Calculated properties

With r²SCAN, we obtain for MnCoSn₄ (I422) a Bader volume averaged over Mn sites of 13.3 Å^3, a Bader volume averaged over Co sites of 14.5 Å^3 and a Bader volume averaged over Sn sites of 22.2 Å^3.